DFT results

Calculations on Ba2 Cu1 Se3 (P-6, #174) with SevenNet-0 (machine-learned potential) yield a unit cell volume of 239.0 Å³, a number of atoms in the cell of 6 and a volume per atom of 39.83 Å³.
With PBE, we obtain for F6 Mg1 Pb2 (P-3m1, #164) a unit cell volume of 140.7 Å³ and a number of formula units Z of 1.
Calculations on Cl1 F1 Li2 (P4/mmm, #123) with PET-OMAD-S (machine-learned potential) yield a unit cell volume (Z = 1) of 50.88 Å³ and a volume per atom of 12.72 Å³.
Calculations on Co3 La2 (Cmce, #64) with r²SCAN yield a unit cell volume (Z = 4) of 399.6 Å³.
Calculations on O6 Tm2 W1 (P4_2/mnm, #136) with PBE yield a unit cell volume of 239.8 Å³, a number of formula units Z of 2 and a volume per atom of 13.32 Å³.
With MACE-MPA-0 (machine-learned potential), we obtain for Ba2 Cu2 Hf1 S2 Se3 (C2/m, #12) a unit cell volume (20 atoms) of 493.7 Å³.
With rev-vdW-DF2, we obtain for BeSiS3 (C2221) a unit cell volume (Z = 4) of 358.8 Å³.
Calculations on La7OsBr12 (R-3) with r²SCAN+rVV10 yield a unit cell volume (hexagonal axes) of 2119 Å³, a number of atoms in the cell of 60 and a volume per atom of 35.32 Å³.
With PBEsol, we obtain for Br1 Cl1 S2 Sn3 (Cm, #8) (remark: doubtful) a unit cell volume of 419.4 Å³ and a number of atoms in the cell of 14.
With r²SCAN, we obtain for N5 Ta1 W2 (P2_1/c, #14) a unit cell volume of 330.6 Å³ and a number of atoms in the cell of 32.
Calculations on Co4 Fe2 Ni1 Pd3 (P1, #1) with PET-OMat-S (machine-learned potential) yield a unit cell volume of 125.3 Å³, a number of formula units Z of 1 and a volume per atom of 12.53 Å³.
With HSE06+D3, we obtain for Kr (R-3m, #166) a unit cell volume (hexagonal axes) of 501.8 Å³, a number of atoms in the cell of 9 and a volume per atom of 55.75 Å³.
Calculations on Hf1 Pt3 Se5 Te3 (P3m1, #156) with rev-vdW-DF2 yield a unit cell volume (12 atoms) of 279.2 Å³.
Calculations on Ge11Se20F4 (P-4) with r²SCAN+rVV10 yield a unit cell volume (Z = 1) of 886.9 Å³.
Calculations on Ge1 O4 Si1 (P2/c, #13) with LDA yield a unit cell volume of 99.01 Å³, a number of formula units Z of 2 and a volume per atom of 8.251 Å³.
Calculations on Ta12 Ti1 W2 Zr1 (Fm-3, #202) with r²SCAN yield a unit cell volume of 1170 Å³ and a number of formula units Z of 4.
With rigid-ion Morse (force field), we obtain for Ge1 O4 Sn1 (Cmmm, #65) a unit cell volume of 127.6 Å³ and a number of formula units Z of 2.
With MACE-MPA-0 (machine-learned potential), we obtain for In1 Sb1 Te4 (Cmmm, #65) a unit cell volume of 440.4 Å³, a number of formula units Z of 2 and a volume per atom of 36.70 Å³.
With LDA, we obtain for S2 Se1 Te2 Zn5 (I-4m2, #119) a unit cell volume of 444.4 Å³ and a number of atoms in the cell of 20.
Calculations on fcc Ca (Fm-3m, #225) with HSEsol yield a unit cell volume (4 atoms) of 170.2 Å³.
Calculations on Ba1 Bi1 O6 P1 (P312, #149) with PBEsol+D3(BJ) yield a unit cell volume of 130.9 Å³ and a number of formula units Z of 1.
With r²SCAN, we obtain for Ba1 Ca2 Si6 (Immm, #71) a unit cell volume of 422.1 Å³ and a number of formula units Z of 2.
Calculations on Pb1 Te2 (Pa-3, #205) with PET-OMat-S (machine-learned potential) yield a unit cell volume of 472.3 Å³ and a number of formula units Z of 4.
Calculations on C2 Si1 Sn1 (P3m1, #156) with PBEsol yield a unit cell volume (8 atoms) of 104.5 Å³.
Calculations on 1T-HfS2 (P-3m1) with rev-vdW-DF2 yield a unit cell volume of 65.84 Å³ and a number of atoms in the cell of 3.
Calculations on Hf4Pt3Ag (Pm) with r²SCAN yield a unit cell volume of 151.6 Å³ and a number of atoms in the cell of 8.
With LDA+U, we obtain for O4 Si1 Sn1 (P6_3, #173) a unit cell volume of 212.7 Å³ and a number of atoms in the cell of 12.
Calculations on Cd1 Hf1 N2 (P3m1, #156) with PBEsol yield a unit cell volume of 53.68 Å³ and a number of atoms in the cell of 4.
With r²SCAN, we obtain for Ag1 F3 (Fd-3m, #227) a unit cell volume (Z = 16) of 1348 Å³.
Calculations on Ta3SbN4O4 (Cm) with CHGNet 0.3.0 (machine-learned potential) yield a unit cell volume (24 atoms) of 334.2 Å³ and a volume per atom of 13.93 Å³.
With r²SCAN, we obtain for Al1 B4 Mo1 (P6/mmm, #191) a unit cell volume (Z = 1) of 51.60 Å³.
With PBEsol, we obtain for Sn3 Th5 (P6_3/mcm, #193) a unit cell volume (Z = 2) of 478.8 Å³ and a volume per atom of 29.93 Å³.